DFT results

DFT-PBE predicts that cubic Ba2MnF6 in Fm-3m, #225 has a magnetic moment of 0.00 μB per formula unit.
DFT-r2SCAN gives trigonal LaMgNi2Pb2 in P-3m1, #164 a magnetic moment of 0.00 μB per formula unit.